Task: estimate the r2SCAN meta-GGA result for GaCo<sub>3</sub>Mn<sub>2</sub> (No. 164).
Answer: energy above the hull (EAH) 25 meV per atom, E<sub>coh</sub> per atom 4.10 eV per atom, Fermi-level density of states 0.60 per eV per atom, Sommerfeld constant without mass enhancement 8.46 mJ/(mol K²) and crystallographic density D<sub>x</sub> 8.49 g/cm3

Q: What does r2SCAN meta-GGA give for WV (No. 221)?
A: The energy above the hull (EAH) is 3 meV per atom, the E<sub>coh</sub> per atom is 6.40 eV per atom, the Fermi-level density of states is 0.86 per eV per atom, the Sommerfeld constant without mass enhancement is 4.04 mJ/(mol K²), the crystallographic density D<sub>x</sub> is 13.53 g/cm3 and the heat of formation with spin-orbit effects included is -0.071 eV per atom.

Task: estimate the r2SCAN meta-GGA result for TiZrSc<sub>2</sub>O (No. 123).
Answer: energy above the hull (EAH) 73 meV per atom, E<sub>coh</sub> per atom 5.47 eV per atom, Fermi-level density of states 0.78 per eV per atom, Sommerfeld constant without mass enhancement 9.20 mJ/(mol K²) and crystallographic density D<sub>x</sub> 4.61 g/cm3

Q: What does r2SCAN meta-GGA give for Zn<sub>2</sub>CuV (No. 123)?
A: The energy above the hull (EAH) is 0.0 meV per atom, the E<sub>coh</sub> per atom is 3.00 eV per atom, the Fermi-level density of states is 0.32 per eV per atom, the Sommerfeld constant without mass enhancement is 3.00 mJ/(mol K²) and the crystallographic density D<sub>x</sub> is 7.73 g/cm3.

Task: estimate the r2SCAN meta-GGA result for Zn<sub>3</sub>CuRh<sub>2</sub> (No. 123).
Answer: energy above the hull (EAH) 35 meV per atom, E<sub>coh</sub> per atom 3.56 eV per atom, Fermi-level density of states 0.26 per eV per atom, Sommerfeld constant without mass enhancement 3.66 mJ/(mol K²) and crystallographic density D<sub>x</sub> 9.88 g/cm3

Task: estimate the r2SCAN meta-GGA result for HfTiCSb (P-3m1).
Answer: energy above the hull (EAH) 41 meV per atom, E<sub>coh</sub> per atom 6.09 eV per atom, Fermi-level density of states 0.59 per eV per atom, Sommerfeld constant without mass enhancement 5.56 mJ/(mol K²), crystallographic density D<sub>x</sub> 9.27 g/cm3 and heat of formation with spin-orbit effects included -0.786 eV per atom

Q: What does r2SCAN meta-GGA give for IrMnCaGe<sub>2</sub> (No. 119)?
A: The energy above the hull (EAH) is 3 meV per atom, the E<sub>coh</sub> per atom is 4.66 eV per atom, the Fermi-level density of states is 0.41 per eV per atom, the Sommerfeld constant without mass enhancement is 4.80 mJ/(mol K²), the crystallographic density D<sub>x</sub> is 8.02 g/cm3 and the heat of formation with spin-orbit effects included is -0.618 eV per atom.

Task: estimate the r2SCAN meta-GGA result for Y<sub>4</sub>CSe<sub>3</sub> (No. 65).
Answer: energy above the hull (EAH) 12 meV per atom, E<sub>coh</sub> per atom 5.70 eV per atom, Fermi-level density of states 0.29 per eV per atom, Sommerfeld constant without mass enhancement 5.44 mJ/(mol K²) and crystallographic density D<sub>x</sub> 5.65 g/cm3

Task: estimate the r2SCAN meta-GGA result for NbTiB<sub>2</sub> (No. 38).
Answer: energy above the hull (EAH) 0.0 meV per atom, E<sub>coh</sub> per atom 6.75 eV per atom, Fermi-level density of states 0.40 per eV per atom, Sommerfeld constant without mass enhancement 3.76 mJ/(mol K²) and crystallographic density D<sub>x</sub> 6.13 g/cm3

Q: What does r2SCAN meta-GGA give for NdRh2P2 (P4/nmm)?
A: The energy above the hull (EAH) is 8 meV per atom, the Fermi-level density of states is 0.45 per eV per atom, the Sommerfeld constant without mass enhancement is 5.35 mJ/(mol K²) and the crystallographic density D<sub>x</sub> is 8.30 g/cm3.

Task: estimate the r²SCAN+rVV10 result for Nb<sub>2</sub>Se (No. 129).
Answer: energy above the hull (EAH) 7 meV per atom, E<sub>coh</sub> per atom 6.04 eV per atom, Fermi-level density of states 0.61 per eV per atom, Sommerfeld constant without mass enhancement 4.32 mJ/(mol K²) and crystallographic density D<sub>x</sub> 7.71 g/cm3

Q: What does r2SCAN meta-GGA give for Sn<sub>3</sub>Au<sub>8</sub>La<sub>3</sub> (No. 12)?
A: The energy above the hull (EAH) is 11 meV per atom, the E<sub>coh</sub> per atom is 4.19 eV per atom, the Fermi-level density of states is 0.38 per eV per atom, the Sommerfeld constant without mass enhancement is 12.6 mJ/(mol K²), the crystallographic density D<sub>x</sub> is 12.14 g/cm3 and the heat of formation with spin-orbit effects included is -0.703 eV per atom.

Q: What does r2SCAN meta-GGA give for Ag<sub>2</sub>Sc<sub>3</sub>La (No. 123)?
A: The energy above the hull (EAH) is 47 meV per atom, the E<sub>coh</sub> per atom is 3.77 eV per atom, the Fermi-level density of states is 0.76 per eV per atom, the Sommerfeld constant without mass enhancement is 10.80 mJ/(mol K²) and the crystallographic density D<sub>x</sub> is 5.78 g/cm3.

Q: What does r2SCAN meta-GGA give for AlCr<sub>3</sub>V (No. 8)?
A: The energy above the hull (EAH) is 58 meV per atom, the E<sub>coh</sub> per atom is 3.84 eV per atom, the Fermi-level density of states is 0.63 per eV per atom, the Sommerfeld constant without mass enhancement is 7.45 mJ/(mol K²) and the crystallographic density D<sub>x</sub> is 5.78 g/cm3.

Q: What does r2SCAN meta-GGA give for AgRh<sub>2</sub>Mg<sub>3</sub> (No. 123)?
A: The energy above the hull (EAH) is 15 meV per atom, the E<sub>coh</sub> per atom is 3.57 eV per atom, the Fermi-level density of states is 0.30 per eV per atom, the Sommerfeld constant without mass enhancement is 4.32 mJ/(mol K²) and the crystallographic density D<sub>x</sub> is 6.81 g/cm3.

Q: What does r2SCAN meta-GGA give for Cu<sub>3</sub>Pd<sub>4</sub> (No. 166)?
A: The energy above the hull (EAH) is 94 meV per atom, the E<sub>coh</sub> per atom is 4.02 eV per atom, the Fermi-level density of states is 0.74 per eV per atom, the Sommerfeld constant without mass enhancement is 12.18 mJ/(mol K²) and the crystallographic density D<sub>x</sub> is 10.67 g/cm3.

Q: What does r2SCAN meta-GGA give for In<sub>2</sub>Ti<sub>4</sub>CN (No. 164)?
A: The energy above the hull (EAH) is 0.0 meV per atom, the E<sub>coh</sub> per atom is 5.50 eV per atom, the Fermi-level density of states is 0.42 per eV per atom, the Sommerfeld constant without mass enhancement is 8.00 mJ/(mol K²) and the crystallographic density D<sub>x</sub> is 6.32 g/cm3.

Q: What does r2SCAN meta-GGA give for Ba4Pd3Zn (Pmm2)?
A: The energy above the hull (EAH) is 31 meV per atom, the E<sub>coh</sub> per atom is 3.23 eV per atom, the Fermi-level density of states is 0.57 per eV per atom, the Sommerfeld constant without mass enhancement is 10.72 mJ/(mol K²) and the crystallographic density D<sub>x</sub> is 6.04 g/cm3.

Q: What does r2SCAN meta-GGA give for HfTi2As (Cmcm)?
A: The energy above the hull (EAH) is 0.0 meV per atom, the E<sub>coh</sub> per atom is 5.42 eV per atom, the Fermi-level density of states is 0.59 per eV per atom, the Sommerfeld constant without mass enhancement is 5.56 mJ/(mol K²), the crystallographic density D<sub>x</sub> is 8.28 g/cm3 and the heat of formation with spin-orbit effects included is -0.766 eV per atom.

Q: What does r²SCAN+rVV10 give for La2Si2I (Imma)?
A: The energy above the hull (EAH) is 33 meV per atom, the E<sub>coh</sub> per atom is 4.99 eV per atom, the Fermi-level density of states is 0.27 per eV per atom, the Sommerfeld constant without mass enhancement is 3.20 mJ/(mol K²), the crystallographic density D<sub>x</sub> is 5.22 g/cm3 and the heat of formation with spin-orbit effects included is -1.081 eV per atom.

Q: What does r2SCAN meta-GGA give for OsCaRa<sub>2</sub>O<sub>6</sub> (No. 225)?
A: The energy above the hull (EAH) is 0.0 meV per atom, the E<sub>coh</sub> per atom is 5.49 eV per atom, the Fermi-level density of states is 0.53 per eV per atom, the Sommerfeld constant without mass enhancement is 12.6 mJ/(mol K²), the crystallographic density D<sub>x</sub> is 8.53 g/cm3 and the heat of formation with spin-orbit effects included is -2.478 eV per atom.

Q: What does r2SCAN meta-GGA give for Ga<sub>4</sub>Ni<sub>4</sub>Y<sub>3</sub> (No. 71)?
A: The energy above the hull (EAH) is 44 meV per atom, the E<sub>coh</sub> per atom is 4.45 eV per atom, the Fermi-level density of states is 0.60 per eV per atom, the Sommerfeld constant without mass enhancement is 15.4 mJ/(mol K²) and the crystallographic density D<sub>x</sub> is 6.73 g/cm3.

Q: What does r2SCAN meta-GGA give for Al<sub>3</sub>Y (No. 194)?
A: The energy above the hull (EAH) is 15 meV per atom, the E<sub>coh</sub> per atom is 4.18 eV per atom, the Fermi-level density of states is 0.25 per eV per atom, the Sommerfeld constant without mass enhancement is 2.32 mJ/(mol K²) and the crystallographic density D<sub>x</sub> is 3.66 g/cm3.
Experimentally, Al3Y (phase not stated) has a density of 3.613 g/cm³ (X-ray density).

Task: estimate the r2SCAN meta-GGA result for La3Zn4Ga4 (Immm).
Answer: energy above the hull (EAH) 18 meV per atom, E<sub>coh</sub> per atom 3.24 eV per atom, Fermi-level density of states 0.52 per eV per atom, Sommerfeld constant without mass enhancement 13.4 mJ/(mol K²) and crystallographic density D<sub>x</sub> 6.61 g/cm3